PdPtCl4 [Pc, #7] by PBE+D3(BJ) -> volume of the conventional unit cell 273.6 Å³, number of atoms in the cell 12